Calculated properties

Task: estimate the DFT-HSE06 result for V3AsSe3 (P63/m).
Answer: calculated energy band gap 0.0 eV

Task: estimate the r²SCAN shifted to the HSE06 gap result for AlMnS7Y3 (#173).
Answer: refractive index in the long-wavelength limit 2.46, high-frequency dielectric constant 6.05, real part of the complex refractive index at 589 nm 2.59, birefringence in the long-wavelength limit 0.039, birefringence (λ = 589 nm) 0.065 and Abbe number 13

Q: What does r²SCAN+rVV10 give for TaNi2Te2 (Pnma)?
A: The Ni 3d partial density of states at the Fermi level per eV per Ni atom is 0.51, the Ta 5d partial density of states at the Fermi level per eV per Ta atom is 0.59, the Te 5s partial density of states at the Fermi level per eV per Te atom is 0.007 and the Te 5p partial density of states at the Fermi level per eV per Te atom is 0.29.

Task: estimate the DFT-r2SCAN result for Al2Mg3Zn4 (#12).
Answer: elastic stiffness constant C11 97.9 GPa, elastic stiffness constant C12 47.5 GPa, elastic stiffness constant C13 51.5 GPa, elastic stiffness constant C22 124 GPa, elastic stiffness constant C23 46.3 GPa and elastic stiffness constant C33 74.2 GPa